| Compound | Symmetry | Method | Result |
|---|---|---|---|
| AsSe | R-3m | LDA | cell volume V (hexagonal axes, Z = 3) 123.5 Å³; volume per atom 20.58 Å³ |
| monoclinic BeHgZn2S3Se | No. 8 | HSE | unit cell volume (16 atoms) 329.8 Å³ |